{"formula": "LiSbO3", "sg": "R3c", "xc": "HSE06", "magnetic moment per formula unit [μB]": 0.00}